First-principles data

Crystal & Symmetry & System & Theory & Result \\
\hline
AgMgY & P6̄2m, hexagonal & - & r2SCAN & unscreened plasma frequency 3.8 eV; root mean square electron velocity on the Fermi surface 0.40 ×10⁶ m/s; density of states at the Fermi level for both spins 0.81 per eV per atom; λep 0.41; λtr 0.44; λtr-weighted median phonon energy 12 meV \\
CuLa₄Zn & P4/mmm, tetragonal & neutral La_Zn center, periodic cell with 24 atoms & r2SCAN & D(E) averaged from about 0.4 eV below to about 0.4 eV above EF 1.271 states/eV per atom \\
InN₂Sc₃ & P6₃/mmc, hexagonal & - & r2SCAN & a-axis resistivity at room temperature 12 uOhm cm; electrical resistivity along the c axis at room temperature 190 uOhm cm \\
Br₆CdSr₂ & P3̄, trigonal & - & r2SCAN+rVV10 & electric field gradient Vzz at Br 13.9 ×10²¹ V/m²; asymmetry parameter of the electric field gradient at Br 0.14; magnitude of the Br quadrupole coupling constant 104 MHz; highest-frequency Br NQR line 52.2 MHz \\